Calculated properties

We ran MACE-MPA-0 (machine-learned potential) on MgNi2O3 (C2/m) and found that its volume of the conventional unit cell (24 atoms) is 232.2 Å³ and its volume per atom is 9.675 Å³.